Computed values

P-3m1 Ta2C(0001) on P63mc ZnO(10-10) / r2SCAN+rVV10 (remark: this method failed a lab check: work of separation) / interface separation energy: 3.37 J m⁻²
trigonal Mg$_2$Ag$_9$Al$_4$ (space group P-3m1) / DFT (r2SCAN) / 4d orbital population per Ag atom (occupied states): 9.8 / centroid of the occupied Ag 4d PDOS (E$_F$ = 0): -5.46 eV / 3p orbital population per Al atom (occupied states): 2.9 / centroid of the occupied Al 3p PDOS (E$_F$ = 0): -3.37 eV
La2RhPdP2O2 (space group P-4m2) / DFT (r2SCAN) / ε$_1$ at 633 nm: 8.3 / imaginary permittivity ε″ at 633 nm: 4.1
monoclinic aluminum niobate / DFT (r2SCAN) / r2SCAN work of adhesion to Pd(001): 0.69 J m⁻² / interfacial energy with Pd(001) (r2SCAN): 1.94 J m⁻² / adhesion-to-cohesion ratio for contact with palladium (001) at the r²SCAN level: 0.20